largely disordered V3Sr on amorphous Al2O3 with 7 O/nm² between them was studied in r2SCAN with HSE06 band edges (remark: a learned potential made the glass; doubtful), where its hole barrier equals 5.236 eV.

Ba₂SrMoO₆ in C2/m was studied in r2SCAN, where its elastic constant (C46) equals -7.2 GPa.